Calculations on Cs2RbScF6 (cesium rubidium scandium fluoride) [Fm-3m, #225] with DFT (r2SCAN) yield a 5p-projected electron count per Cs site in the occupied bands of 5.9, a centre of gravity of the occupied Cs 5p states with respect to the top of the valence band of -4.62 eV, a 4p-projected electron count per Rb site in the occupied bands of 6.0, a centre of gravity of the occupied Rb 4p states with respect to the top of the valence band of -6.48 eV, a 3d-projected electron count per Sc site in the occupied bands of 1.1 and a centre of gravity of the occupied Sc 3d states with respect to the top of the valence band of -1.34 eV.